Simulation summary

Crystal & Symmetry & Theory & Volume of the unit cell [Å³] & Number of atoms in the cell & Volume per atom [Å³] \\
\hline
ScFe$_3$Co$_4$ & Im$\bar{3}$m & DFT-r2SCAN & 196.0 & 16 & 12.25 \\
MgCd2ZnGe4N8 & P1 & HSE06+D3 & 191.8 & 16 & 11.99 \\